DFT results

| crystal | space group | theory | result |
|---|---|---|---|
| CuCrS2 | R3m, rhombohedral | r2SCAN and PBEsol+U | highest longitudinal piezoelectric constant e 0.33 C/m²; maximum longitudinal piezoelectric strain coefficient 1.9 pC/N; highest shear-mode piezoelectric charge coefficient 3.6 pC/N; magnitude of the hydrostatic piezoelectric coefficient dh 0.7 pC/N; highest longitudinal piezoelectric coefficient g 12.8 mV m/N; maximum k_t² 0.3 % |
| CsSmGeS4 | P212121 | r2SCAN+rVV10 and r2SCAN | highest longitudinal piezoelectric constant e 0.01 C/m²; maximum longitudinal piezoelectric strain coefficient 0.1 pC/N; highest shear-mode piezoelectric charge coefficient 2.9 pC/N; magnitude of the hydrostatic piezoelectric coefficient dh 0.0 pC/N; highest longitudinal piezoelectric coefficient g 0.9 mV m/N; maximum k_t² 0.0 % |
| Bi6Cr2O15 | Ccc2, orthorhombic | r2SCAN meta-GGA | highest longitudinal piezoelectric constant e 1.53 C/m²; highest longitudinal piezoelectric coefficient g 121 mV m/N |
| SrCaAl2Si2N6 | P1 | r2SCAN meta-GGA | highest longitudinal piezoelectric constant e 0.75 C/m²; maximum longitudinal piezoelectric strain coefficient 3.7 pC/N; highest shear-mode piezoelectric charge coefficient 8.2 pC/N; magnitude of the hydrostatic piezoelectric coefficient dh 2.2 pC/N; highest longitudinal piezoelectric coefficient g 36.0 mV m/N; maximum k_t² 1.8 % |
| MnMoTeO6 | P2_12_12, orthorhombic | r2SCAN+U+rVV10 and HSE06 | highest longitudinal piezoelectric constant e 0.23 C/m²; maximum longitudinal piezoelectric strain coefficient 4.8 pC/N; highest shear-mode piezoelectric charge coefficient 15.2 pC/N; magnitude of the hydrostatic piezoelectric coefficient dh 0.0 pC/N; highest longitudinal piezoelectric coefficient g 33.7 mV m/N; maximum k_t² 0.4 % |
| Zn3In2S6 | P3m1, trigonal | r2SCAN+rVV10 and r2SCAN | highest longitudinal piezoelectric constant e 0.79 C/m²; maximum longitudinal piezoelectric strain coefficient 8.2 pC/N; highest shear-mode piezoelectric charge coefficient 7.0 pC/N; magnitude of the hydrostatic piezoelectric coefficient dh 6.4 pC/N; highest longitudinal piezoelectric coefficient g 64.6 mV m/N; maximum k_t² 4.6 % |